DFT results

When a-Fe–Y–Co–Ga (48 at.% Fe, 19 at.% Y, 17 at.% Co and 16 at.% Ga) is calculated with r2SCAN (remark: a learned potential made the glass), the vibrational entropy at 300 K is 4.03 k_B per atom and the zero-point energy per atom is 31.4 meV/atom.